{"formula": "N2 O1 Sr1 W1", "sg": "P1, No. 1", "xc": "r²SCAN", "hole mass (at 24° from the normal to the bc plane) [m_e]": 0.64, "hole mass (at 28° from the normal to the ac plane) [m_e]": 0.82, "hole mass (along [111]) [m_e]": 38}
{"formula": "Fe4 Si3 Ti1", "sg": "P4/mmm, No. 123", "xc": "r²SCAN", "hole mass (in the ab plane) [m_e]": 0.20, "hole mass (along c) [m_e]": 0.86}
{"formula": "C9H18S2Te", "sg": "P21, No. 4", "xc": "r²SCAN+rVV10", "hole mass (along b) [m_e]": 3.2, "hole mass (along a) [m_e]": 5.0}
{"formula": "H3 I1 N1 Na1", "sg": "P21/m, No. 11", "xc": "r²SCAN+rVV10", "hole mass (at 21° from [10−1]) [m_e]": 0.74, "hole mass (along b) [m_e]": 2.6, "hole mass (at 5° from [101]) [m_e]": 3.0}
{"formula": "Ba1 Cl6 Cr1 Cs1", "sg": "P312, No. 149", "xc": "r²SCAN+U+rVV10", "hole mass (in the ab plane) [m_e]": 24, "hole mass (along c) [m_e]": 6.8}
{"formula": "Ag1 Co1 F6 Sc1", "sg": "P-31c, No. 163", "xc": "r²SCAN+U", "hole mass (in the ab plane) [m_e]": 17, "hole mass (along c) [m_e]": 5.3}
{"formula": "Ge1 Se2 Sn1", "sg": "Pmc21, No. 26", "xc": "r²SCAN+rVV10", "hole mass (along b) [m_e]": 0.45, "hole mass (along a) [m_e]": 0.53, "hole mass (along c) [m_e]": 0.65}
{"formula": "Pu1 S2 Tl1", "sg": "R-3m, No. 166", "xc": "r²SCAN+rVV10", "hole mass (in the ab plane) [m_e]": 0.52}
{"formula": "Na8CmO6", "sg": "P-1, No. 2", "xc": "r²SCAN", "hole mass (along [101]) [m_e]": 2.8, "hole mass (at 12° from the normal to the ac plane) [m_e]": 12, "hole mass (at 13° from [10−1]) [m_e]": 30}
{"formula": "C8H10Br3Cu2NO2", "sg": "P-1", "xc": "r²SCAN+rVV10", "hole mass (along a) [m_e]": 1.6}
{"formula": "Mn1 O8 Pt3", "sg": "R-3m, No. 166", "xc": "r²SCAN+rVV10", "hole mass (in the ab plane) [m_e]": 3.8, "hole mass (along c) [m_e]": 21}
{"formula": "Cl6 Cs1 Hg1 Ru1", "sg": "P312, No. 149", "xc": "r²SCAN+rVV10", "hole mass (in the ab plane) [m_e]": 8.6}
{"formula": "PbZnVO4(OH)", "sg": "Pnma", "xc": "r²SCAN", "hole mass (along a) [m_e]": 1.6, "hole mass (along b) [m_e]": 2.7, "hole mass (along c) [m_e]": 3.5}
{"formula": "B2 In1 O6 Y1", "sg": "R-3, No. 148", "xc": "r²SCAN", "hole mass (in the ab plane) [m_e]": 1.5, "hole mass (along c) [m_e]": 3.5}
{"formula": "Cd1 Cl6 Rb1 Y1", "sg": "P-31c, No. 163", "xc": "r²SCAN+rVV10", "hole mass (in the ab plane) [m_e]": 10, "hole mass (along c) [m_e]": 39}
{"formula": "As1 Cu2 K1 S3", "sg": "P-1, No. 2", "xc": "r²SCAN", "hole mass (at 24° from the normal to the bc plane) [m_e]": 0.65, "hole mass (at 7° from [10−1]) [m_e]": 1.7, "hole mass (along b) [m_e]": 7.5}